* ZrAl8C7 in R-3m, (10-14) surface, ending in half a plane of Al over C: r2SCAN isotropic part of the surface stress tensor (positive for tension) 0.6 N/m